DFT results

PbAcAg$_2$F$_8$ in P-1, #2; r2SCAN meta-GGA; conventional cell volume (Z = 1): 197.8 Å³
BaCaTiSe$_4$ in P2$_1$/m, #11; PET-OMat-S+D3(BJ) (machine-learned potential); conventional cell volume (14 atoms): 394.1 Å³
HgCdGeS4 in I-4; HSE06+D3; conventional cell volume: 316.5 Å³; number of atoms in the cell: 14
Cs$_2$InAsTe in Pmna, #53; r²SCAN+rVV10; conventional cell volume: 845.8 Å³; number of formula units Z: 4
LiAgCu in Imma, #74; DFT (PBE); conventional cell volume (Z = 4): 199.0 Å³
Mg$_2$Al in Cmcm, #63; EAM (force field); conventional cell volume: 259.9 Å³; number of atoms in the cell: 12
Zr$_2$CIn MAX phase; DFT (PBE); conventional cell volume (Z = 2): 147.7 Å³; volume per atom: 18.47 Å³
zincblende indium(III) phosphide; GFN1-xTB (tight binding); conventional cell volume: 213.4 Å³; number of atoms in the cell: 8
Fe$_8$PdGa$_7$Te$_8$O$_{48}$ in C2, #5; r2SCAN meta-GGA; conventional cell volume: 1529 Å³; number of formula units Z: 2; volume per atom: 10.62 Å³
LiCd in Pm-3m, #221; revPBE; conventional cell volume: 37.77 Å³; number of atoms in the cell: 2; volume per atom: 18.89 Å³
Cu$_6$ZnGe in P-6m2, #187; DFT (PBEsol); conventional cell volume (8 atoms): 96.53 Å³; volume per atom: 12.07 Å³
HfMnRhFe in F-43m; r2SCAN meta-GGA; conventional cell volume (Z = 4): 237.3 Å³
double perovskite Ba$_2$YBiO$_6$ in Fm-3m, #225; r²SCAN+rVV10; conventional cell volume (Z = 4): 630.4 Å³
Hg$_3$S$_2$Se in P3m1, #156; DFT-LDA; conventional cell volume: 154.7 Å³; number of atoms in the cell: 6
Sc$_2$ZrGe$_5$Te in Pmmn, #59; r2SCAN meta-GGA; conventional cell volume (Z = 2): 362.5 Å³; volume per atom: 20.14 Å³
Cd3HgZn2Te6 in P3m1; PET-OMat-S (machine-learned potential); conventional cell volume (12 atoms): 409.6 Å³; volume per atom: 34.13 Å³
CdSnO$_2$ in P2$_1$/m, #11; rev-vdW-DF2; conventional cell volume: 138.8 Å³; number of atoms in the cell: 8; volume per atom: 17.35 Å³
ZrZnGe$_2$ in P4/nmm, #129; DFT-LDA; conventional cell volume (Z = 2): 130.0 Å³; volume per atom: 16.24 Å³
Mg2TiO4 in P-3m1; r2SCAN meta-GGA; conventional cell volume: 158.5 Å³; number of formula units Z: 2
TbNi₄Au in F4̄3m; PET-OMat-S (machine-learned potential); conventional cell volume: 339.3 Å³; number of formula units Z: 4; volume per atom: 14.14 Å³
Ca3InAs3 in Pnma; r²SCAN+rVV10; conventional cell volume (Z = 4): 716.0 Å³; volume per atom: 25.57 Å³
NbMoNi$_3$Al$_3$ in Pmm2, #25; MACE-MPA-0 (machine-learned potential); conventional cell volume: 107.5 Å³; number of atoms in the cell: 8; volume per atom: 13.43 Å³
ScSiNO$_2$ in Imma, #74; SevenNet-l3i5 (machine-learned potential); conventional cell volume (Z = 4): 180.9 Å³
Ba$_3$Ti$_2$MnO$_9$ in P6$_3$/mmc, #194; PBE+U; conventional cell volume (Z = 2): 396.9 Å³